DFT results

trigonal Sn4CuAuNi2 (space group P-3m1) / PBEsol / C33: 183.0 GPa / C44: 65.19 GPa / ν_H: 0.325 / polycrystalline P-wave velocity: 4.217 km s⁻¹ / polycrystalline shear wave velocity: 2.148 km s⁻¹ / Debye temperature Θ_D from the average sound velocity: 271.9 K
cubic CdF2 / optB88-vdW / C33: 175 GPa / C44: 19.6 GPa / C66: 19.6 GPa [measured: C44 21.75 GPa (fluorite, single crystal, 300 K, ultrasonic)]
Ba (space group Im-3m) / vdW-DF-cx / C33: 12.7 GPa / C44: 11.3 GPa / C66: 11.3 GPa [measured: C44 9.5 GPa (single crystal)]